Cs₆KPt (space group C2/c, No. 15) by r2SCAN meta-GGA => r2SCAN-calculated λ × mean-squared phonon energy 3 meV², logarithmic moment ω_log of the Eliashberg spectral function at the r2SCAN level 2.9 meV
Pd₅B₂ (space group C2/c, No. 15) by r2SCAN meta-GGA => r2SCAN-calculated λ × mean-squared phonon energy 222 meV², logarithmic average phonon frequency ω_log 16.7 meV